Computed values

crystal & space group & method & remark & result \\
\hline
copper cadmium chloride Cu₃CdCl₈ & No. 12 & r2SCAN+U+rVV10 & - & electrons per atom (filled shells, Cu 3d) 9.3; band centre from the valence band top (filled shells, Cu 3d) -3.59 eV; electrons per atom (filled shells, Cd 4d) 10; band centre from the valence band top (filled shells, Cd 4d) -6.98 eV; electrons per atom (filled shells, Cl 3p) 5.5; band centre from the valence band top (filled shells, Cl 3p) -2.28 eV \\
a-Co₀.₇₅P₀.₂₅ & - & r2SCAN meta-GGA & a learned potential made the glass & density 7.93 g/cm³ \\